When ScB12 in I-42m, tetragonal (spin-orbit: if heavy) is calculated with r²SCAN with the coupling to phonons, the electronic heat capacity coefficient calculated with r2SCAN, after any correction for spin-orbit interaction is 4.07 mJ/(mol K²).
We ran DFT (LDA) on W3CrB4 in Imm2 (+1.5% uniaxial strain along [100]) and found that its mean density of states in a window of roughly ±0.2 eV centred on E_F is 0.465 states/eV per atom.
When Pb3Mo2Sb in Fmm2, orthorhombic is calculated with PET-OMat-S (machine-learned potential) (remark: without LO-TO splitting), the highest optical phonon frequency at Γ is 179 cm-1.
We ran DFT (r2SCAN) on NaYTe4 in P4/nbm and found that its incompressibility is 31 GPa.
When TaTi2Ge2 in P4/mbm, tetragonal is calculated with DFT (r2SCAN), the incompressibility is 163 GPa.
We ran DFT (r2SCAN) on SnNiSe4 in Imma, orthorhombic and found that its N(E_F) is 0.20 per eV per atom.
We ran DFT (r2SCAN) on CrCa3N3 in P6_3/m, hexagonal and found that its worst-axis ρ_0λ is 159 ×10⁻¹⁶ Ω m².
We ran DFT (r2SCAN) on Nb14VSn in P4/mmm and found that its shortest Nb–Nb bond length is 2.79 Å, its shortest Nb–V bond length is 2.82 Å and its shortest Nb–Sn bond length is 2.93 Å.
We ran DFT (LDA) on Ru3Hf3Ge2Si in P-62m, hexagonal and found that its mean density of states in a window of roughly ±0.4 eV centred on E_F is 0.462 states/eV per atom.
We ran r²SCAN+rVV10 on Cmcm CaAg(010) on P-3m1 Nd2O2Se(0001) and found that its shortest interfacial contact distance is 2.34 Å and its dipole potential step across the interface is 0.62 eV.
We ran DFT (r2SCAN) on Ga2InZnBa in Imm2, orthorhombic and found that its cell parameter a is 4.569 Å, its b-axis lattice constant is 4.589 Å, its lattice parameter c is 11.35 Å, its density ρ is 6.377 g/cc and its mean nearest-neighbor separation is 2.824 Å.
We ran r²SCAN+U on gadolinite (FeBe2Y2Si2O10) and found that its energy above the hull (EAH) is 0.0 meV/atom and its density ρ is 4.39 g/cc. As measured, it has a density of 4.4 g/cm³ (gadolinite, monoclinic, natural mineral).
We ran r²SCAN+rVV10 on cubic KCl(110) on tetragonal SnO2(110), fit 3 and found that its ideal work of separation is 0.618 J/m², its shortest interfacial contact distance is 2.51 Å and its dipole potential step across the interface is -1.87 eV.
We ran DFT (r2SCAN) on melt-quenched amorphous SiCaBaOxNy (Si:Ca:Ba = 70:24:6, O:N = 32:68) (remark: a learned potential made the glass) and found that its dielectric constant κ (static) is 11.0.
When HfNbTe4 in C2/m is calculated with r²SCAN+rVV10, the m(Hf) is 0.03 Bohr magnetons and the m(Nb) is 0.37 Bohr magnetons.
We ran r²SCAN shifted to the HSE06 gap on PtPbTeO6 in P-31c, trigonal and found that its long-wavelength refractive index is 2.22, its electronic contribution to the dielectric constant is 4.93, its 589 nm refractive index is 2.31, its long-wavelength Δn is 0.101, its optical birefringence at 589 nm is 0.113 and its Abbe value is 17.
We ran HISS+SOC on Al7ScN8 in P3m1, trigonal and found that its theoretical bandgap is 4.85 eV.
When HgMg3Te4 in P-43m, cubic is calculated with PET-OMat-S (machine-learned potential), the frequency of the lowest Γ-point optical mode (negative values denote imaginary frequencies) is 29.04 cm-1.
We ran r²SCAN+rVV10 on N3S3F3 in R-3, rhombohedral and found that its nitrogen electric field gradient (V_zz) is 7.37 ×10²¹ V/m², its η_Q(N) is 0.35, its absolute value of eQV_zz/h at the nitrogen nucleus is 3.64 MHz, its highest N NQR frequency is 3.05 MHz, its sulfur electric field gradient (V_zz) is -24.7 ×10²¹ V/m² and its η_Q(S) is 0.46.
When V2Sc2O7 in C2/m, monoclinic is calculated with hybrid DFT (HSE06), the theoretical bandgap is 1.28 eV.
We ran DFT (r2SCAN) on In5N4P in R3m (+2% uniaxial strain along [11-20]) and found that its cell parameter a is 3.632 Å, its lattice parameter c is 45.32 Å, its density ρ is 6.273 g/cc, its mean nearest-neighbor separation is 2.199 Å, its smallest first-neighbour distance of nitrogen is 2.149 Å and its longest N bond length in the first coordination shell is 2.222 Å.
When neltnerite (Mn6CaSiO12) is calculated with r²SCAN+U, the shortest Si–O bond length is 1.62 Å, the shortest Mn–O bond length is 1.88 Å and the shortest Ca–O bond length is 2.29 Å.
When a neutral Ni-on-S antisite (next to 1 Ni and 3 Rh) in NiRh5S8 in I-4m2, tetragonal (supercell size: 28 atoms) is calculated with MS-PBEl, the mean density of states in a window of roughly ±0.4 eV centred on E_F is 0.623 states/eV per atom.
When cubic Cu(100) on a cubic KF(100) substrate is calculated with r²SCAN+rVV10 with HSE06 band edges (remark: this method failed a lab check: a barrier's change between two metals on one substrate), the electron Schottky barrier is 3.77 eV and the hole Schottky barrier is 4.63 eV.
When a neutral S-site vacancy in Mg4GeS2 in Fd-3m, cubic (at the S-rich extreme) is calculated with DFT (r2SCAN), the E_f is 4.41 eV.
We ran a dielectric-dependent hybrid+SOC on CaTiO3/BiAl0.5Ga0.5O3 on SrTiO3(001) (remark: this method failed a lab check: barrier for electrons) and found that its E_c(BiAl0.5Ga0.5O3) - E_c(CaTiO3) is -0.234 eV.
We ran DFT (r2SCAN) on the (001) surface of Ti4Fe2Pd3Sn4 in P42/nmc and found that its surface energy is 1.41 J/m².
When Sb2SnSe5 in P1 (-2.4% biaxial strain in the (001) plane) is calculated with GW (G0W0 from HSE06), the theoretical lowest direct bandgap is 2.556 eV.
We ran r²SCAN+U on Co2NaAs3O10 in P-1, triclinic and found that its K/G is 2.05, its P-wave velocity V_P is 5.23 km s⁻¹, its shear sound velocity is 2.84 km s⁻¹, its average sound velocity is 3.17 km s⁻¹, its Debye temperature T_D is 407 K and its amorphous limit of the lattice thermal conductivity is 1.1 W/m·K.
When TiZnF6 in R-3, rhombohedral is calculated with DFT (r2SCAN), the effective mass of electrons is 24.00 mₑ.
We ran DFT-PBEsol on Fe4W in I4/m, tetragonal (remark: doubtful) and found that its incompressibility is 313 GPa.
When C7H3N3O4 in Pbcn is calculated with r²SCAN+rVV10, the enthalpy of formation is 0.01 eV/atom.